Computed values

| Crystal | Symmetry | Case | Functional | Result |
|---|---|---|---|---|
| Mg₃CdS₂Te₂ | Pm | -0.75% biaxial strain in the (001) plane | r2SCAN meta-GGA | a-axis length 7.410 Å; length of lattice vector b 4.282 Å; c 7.522 Å; ρ 3.717 g/cc; ⟨d_NN⟩ 2.541 Å; shortest bond length from Te to its first coordination sphere 2.717 Å |
| inverse Heusler Fe2CoSi | F-43m | - | r2SCAN+D3 | formation energy -0.35 eV per atom |